First-principles data

- Ta₅VMn₄ (space group P4/mmm, No. 123): r2SCAN incompressibility 230 GPa
- Ca3NiIn3Ge2 (space group P-62m): PBEsol incompressibility 61 GPa
- NiPd₂ (space group I4/mmm, No. 139): r2SCAN incompressibility 188 GPa
- SrZr₃N₄ (space group P6₃/mmc, No. 194): r2SCAN incompressibility 204 GPa